Computed values

Task: estimate the r²SCAN result for orthorhombic CaReO3 (Pnma).
Answer: weak ferromagnetic magnetization μ_0M 26.5 mT